First-principles data

ScHfN2 (space group I41/amd) | DFT-PBEsol | total spin moment 0.00 μB/formula unit
MnPbCl₂I₂ (space group #10) | PBE+D3(BJ) (remark: another spin order may be lower) | total spin moment per formula unit 5.00 μB
plutonium hexaboride (space group #123) | HISS | total magnetic moment 0.00 μB/formula unit
Cs₂NaPdCl₆ (cesium sodium palladium chloride) (space group #139) | r2SCAN+rVV10 | magnetic moment per formula unit 0.00 μB
tetragonal calcium titanate (space group #140) | DFT-r2SCAN | total magnetic moment 0.00 μB/formula unit
CoMn₂RuN₄ (cobalt manganese ruthenium nitride) (space group #1) | DFT-r2SCAN | total spin moment per formula unit 0.00 μB
1T-Lu₂CCl₂ | DFT-r2SCAN | net moment 0.00 μB per formula unit
Co3Ga (space group Pm-3m) | DFT-PBEsol | net moment 3.94 μB per formula unit
BiLuO₂Cl₂ (space group #99) | r2SCAN+rVV10 | total spin moment 0.00 μB/formula unit
intermetallic PtNiCu₂ (space group #99) | WC (remark: doubtful) | total magnetic moment per formula unit 0.00 μB
layered Li2MnO3 (space group C2/m) | r2SCAN+rVV10 | net magnetic moment 0.00 μB/formula unit
Al₆Ni₂PtCoRu₂ (space group #107) | DFT-r2SCAN (remark: another spin order may be lower) | total magnetic moment per formula unit 0.73 μB
Zr₇Ta₃N₅ (zirconium tantalum nitride) (space group #99) | DFT-r2SCAN | total magnetic moment 0.00 μB/formula unit
CsRbSc₂O₄ (cesium rubidium scandium oxide) (space group #51) | r2SCAN+rVV10 | magnetic moment 0.00 μB per formula unit
Fe₂InP (iron indium phosphide) (space group #4) | LAK (remark: another spin order may be lower) | net magnetic moment per formula unit 4.02 μB
EuPu₂H₈ (europium plutonium hydride) (space group #71) | DFT-r2SCAN | magnetic moment 17.00 μB/formula unit